| compound | system | method | energy relative to the unstrained cell [meV/atom] | mean in-plane stress, positive in tension [GPa] |
|---|---|---|---|---|
| indium phosphide | biaxially strained by -1% in the (110) plane | Vashishta (force field) | 1.956 | -1.242 |